With r²SCAN, we obtain for tetragonal AsNb8Se (P4/nmm, No. 129) a unit-cell volume (20 atoms) of 370.2 Å³ and a volume per atom of 18.51 Å³.
With GAM, we obtain for orthorhombic As3Ga4In6P3Sb4 (C222, No. 21) a cell volume V of 1191 Å³ and a number of formula units Z of 2.
With GGA-PBEsol, we obtain for orthorhombic CoNiSn2 (Pmma, No. 51) a cell volume (8 atoms) of 133.2 Å³ and a volume per atom of 16.66 Å³.
With GGA-PBEsol, we obtain for rhombohedral SeTe4Zn5 (R-3m, No. 166) a volume of the unit cell (hexagonal axes) of 652.5 Å³ and a number of formula units Z of 3.
Calculations on RbOs2O6 (Fd-3m) with GGA-PBEsol yield a unit cell volume (Z = 8) of 1045 Å³.
Calculations on trigonal NiSb4Te7 (P-3m1, No. 164) with optPBE-vdW yield a unit cell volume (12 atoms) of 377.6 Å³.
With LDA, we obtain for YCo3B2 (P6/mmm) a unit-cell volume of 61.60 Å³ and a number of atoms in the cell of 6.
Calculations on tetragonal Co2RuTa (P4/mmm, No. 123) with SevenNet-0 (machine-learned potential) yield a unit cell volume of 52.24 Å³ and a number of formula units Z of 1.